Simulation summary

monoclinic DyNi₃As₂ (C2/m) by DFT-r2SCAN -> unit cell volume 526.3 Å³, number of atoms in the cell 36, volume per atom 14.62 Å³